DFT results

Task: estimate the DFT-HSE06 result for plutonium pentafluoride (PuF5) (I4/m).
Answer: calculated smallest valence-to-conduction band separation at the same k-point 3.68 eV

Q: What does r2SCAN+rVV10 give for niobium disulfide (NbS2) (P63mc)?
A: The atomic volume is 19.7 A^3/atom.

Q: What does DFT-r2SCAN give for Y2InAl2 intermetallic (P4/mbm)?
A: The V_zz(Al) is -2.55 ×10²¹ V/m², the Al quadrupolar asymmetry parameter η_Q is 0.97, the modulus of the aluminum nuclear quadrupole coupling e²Qq/h is 9.02 MHz and the highest Al NQR frequency is 2.40 MHz.

Task: estimate the r2SCAN with hybrid band edges result for the Ge2In2O7/gallium nitride heterojunction (remark: a learned potential made the glass).
Answer: hole tunneling barrier 1.379 eV

Task: estimate the r2SCAN+rVV10 result for rubidium copper vanadium telluride (Rb2Cu2VTe4) (C222).
Answer: density of states at the Fermi level with spin-orbit coupling 0.29 per eV per atom

Q: What does r2SCAN+rVV10 give for C3H9F5OSiTe (P21/c)?
A: The n(H 1s) per atom summed over filled states is 0.8, the normalized first moment of the occupied H 1s projected density of states about the VBM is -4.63 eV, the n(Si 3p) per atom summed over filled states is 1.6, the normalized first moment of the occupied Si 3p projected density of states about the VBM is -3.70 eV, the n(C 2p) per atom summed over filled states is 3.7 and the normalized first moment of the occupied C 2p projected density of states about the VBM is -2.19 eV.

Task: estimate the DFT-PBEsol result for Si4C3Ge (Pmm2) (at 6 GPa).
Answer: atomic volume 11.8 A^3/atom

Task: estimate the r2SCAN+U result for thallium mercury plutonium oxide (Tl4HgPu3O12) (C2/m).
Answer: n(Pu 6d) per atom summed over filled states 1.7, normalized first moment of the occupied Pu 6d projected density of states about the VBM -4.26 eV, n(Pu 5f) per atom summed over filled states 4.8, normalized first moment of the occupied Pu 5f projected density of states about the VBM -2.29 eV, n(O 2p) per atom summed over filled states 4.5 and normalized first moment of the occupied O 2p projected density of states about the VBM -2.75 eV